DFT results

r2SCAN meta-GGA gives Tc2ZnSi3 (C2) a bulk modulus of 220 GPa.
r2SCAN meta-GGA predicts that Na₆WN₄ (#186) has a volume of 14.7 Å³/atom.
DFT (PBEsol) predicts that Sr₂AuSbO₆ (#12) (remark: without LO-TO splitting) has a highest zone-center phonon of 713 cm-1.
r2SCAN+U+rVV10 predicts that NiBrCl2 (P-1) has a nearest neighbours (Br–Br) of 2.29 Å and a nearest neighbours (Ni–Cl) of 2.38 Å.
r2SCAN meta-GGA gives KNa₁₁ (#191) a mean Bader basin volume (K) of 33.9 Å³ and a mean Bader basin volume (Na) of 41.1 Å³.
r2SCAN+rVV10 gives NiThI (#12) a wavelength (dip in reflectance) of 720 nm and a reflectance (dip in reflectance) of 29 %.
r2SCAN with HSE06 band edges predicts that Au on an InAlP₂(001) substrate (remark: this method failed a lab check: a barrier's change between two contacts on one III–V crystal; this method failed a lab check: a barrier's change between two nitrides or other such compounds on Si or Ge) has an electron barrier of 1.25 eV and a hole barrier of 0.98 eV.
r2SCAN meta-GGA predicts that Mn₂GaAl₃B₂ (#59) has a volume of 12.0 Å³/atom.
HSE06 with spin–orbit coupling predicts that electrons in CaHfO₃ (#148) has a Seebeck coefficient at 300 K (doping 1e+18 per cm³) of -401 μV/K, a Seebeck coefficient at 300 K (doping 1e+19 per cm³) of -211 μV/K, a Seebeck coefficient at 300 K (doping 1e+20 per cm³) of -72 μV/K and a Seebeck coefficient at 300 K (doping 1e+21 per cm³) of -93 μV/K.
r2SCAN meta-GGA predicts that ScZr₂Sn₂ (#127) has a mean interband ε2 from 800 to 2500 nm of 32.
HSE06 hybrid DFT predicts that C₄H₁₄F₄N₂O₂V (#2) has a sizes of the largest moments within atomic spheres (V) of 0.73 μB.
r2SCAN+U+rVV10 predicts that FeBr₃ (#148) has a formation energy of -0.66 eV/atom. When it is measured, the formation enthalpy is -64.1 kcal/mol (298 K).